Calculations on CrClBr2 [C2/m] with rev-vdW-DF2 yield a magnetic moment per atom of 0.75 μB/atom.
Calculations on CoBaP [P4/nmm, #129] with r2SCAN+rVV10 yield a magnetic moment per atom of 0.00 μB/atom.
With r2SCAN+U+rVV10, we obtain for InMnCaBr₅ [C2/c, #15] a magnetic moment per atom of 0.00 μB/atom.
Calculations on NiCrSi₂ [P2₁, #4] with r2SCAN meta-GGA (remark: the magnetic order is undecided) yield a magnetic moment per atom of 0.23 μB/atom.
With r2SCAN meta-GGA, we obtain for W₈V₃Ti [P4̄m2, #115] a magnetic moment per atom of 0.18 μB/atom.
Calculations on HfCr4Al3 [P4/mmm] with DFT (PBEsol) yield a magnetic moment per atom of 1.22 μB/atom.
With r2SCAN meta-GGA, we obtain for NiLa₂ [Pnma, #62] a magnetic moment per atom of 0.00 μB/atom.
Calculations on Sr2PCl [R-3m] with r2SCAN+rVV10 yield a magnetic moment per atom of 0.00 μB/atom.
Calculations on GdBaCl₅ [C2/c, #15] with r2SCAN+rVV10 yield a magnetic moment per atom of 1.00 μB/atom.
With MS2, we obtain for Ti₂Na₂Sb₂O [I4/mmm, #139] (remark: in its own antiferromagnetic order) a magnetic moment per atom of 0.00 μB/atom.
With r2SCAN meta-GGA, we obtain for Al₁₀Ru₂U [Cmcm, #63] a magnetic moment per atom of 0.00 μB/atom.
Calculations on NiAlGe2 [R-3m] with r2SCAN meta-GGA yield a magnetic moment per atom of 0.00 μB/atom.
Calculations on Bi₂K₅Sb₂ [C2/m, #12] with r2SCAN+rVV10 yield a magnetic moment per atom of 0.00 μB/atom.
Calculations on Ir₄TiLa₂P₃ [P4̄m2, #115] with r2SCAN meta-GGA yield a magnetic moment per atom of 0.00 μB/atom.
With rVV10, we obtain for Mo₃TiS₆Te₂ [P3m1, #156] (on the lattice of ZrMo3S6Te2) a magnetic moment per atom of 0.01 μB/atom.
Calculations on ZrAg₆F₁₂ [R3̄, #148] with r2SCAN meta-GGA yield a magnetic moment per atom of 0.11 μB/atom.
With r2SCAN meta-GGA, we obtain for PuCe₂N₂Te₂ [C2/m, #12] a magnetic moment per atom of 0.86 μB/atom.
With r2SCAN meta-GGA, we obtain for Ni₇Cr₃ [C2/m, #12] a magnetic moment per atom of 0.00 μB/atom.
Calculations on Na₃EuP₂O₈ [C2/m, #12] with r2SCAN meta-GGA yield a magnetic moment per atom of 0.00 μB/atom.
Calculations on yttrium sesquiselenide [C2/m, #12] with r2SCAN meta-GGA yield a magnetic moment per atom of 0.00 μB/atom.
Calculations on Co2GaGe [Fm-3m] (+3% biaxial strain in the (001) plane) with TM yield a magnetic moment per atom of 0.33 μB/atom.
With r2SCAN meta-GGA, we obtain for Y2MnS4 [Fd-3m] a magnetic moment per atom of 0.00 μB/atom.
Calculations on Co3Pt2Ga8 [Cmmm] with r2SCAN meta-GGA yield a magnetic moment per atom of 0.00 μB/atom.
With r2SCAN meta-GGA, we obtain for Fe₈MoTi₃ [R3m, #160] a magnetic moment per atom of 1.34 μB/atom.
With DFT (PBEsol), we obtain for Co₂YB₂C [I4/mmm, #139] a magnetic moment per atom of 0.00 μB/atom.
With r2SCAN+U, we obtain for BaNiSe₂O₈ [R3̄, #148] a magnetic moment per atom of 0.17 μB/atom.
With DFT (PBEsol), we obtain for the (110) surface of Pt3Ni2Au [P4/mmm] (5.8 Å film) a magnetic moment per atom of 0.37 μB/atom.
Calculations on Bi₆Ca₅Na₃ [R3, #146] with DFT (PBEsol) yield a magnetic moment per atom of 0.00 μB/atom.
Calculations on zirconium silicon sulfide [P4/nmm, #129] with r2SCAN meta-GGA yield a magnetic moment per atom of 0.00 μB/atom.
With r2SCAN meta-GGA, we obtain for Ti6FeRu5 [Immm] a magnetic moment per atom of 0.00 μB/atom.
Calculations on NpOAt [P4/nmm, #129] with r2SCAN+rVV10 yield a magnetic moment per atom of 0.00 μB/atom.
Calculations on Ga₄BeNiNa₂As₃ [P6₃/mmc, #194] with r2SCAN meta-GGA yield a magnetic moment per atom of 0.00 μB/atom.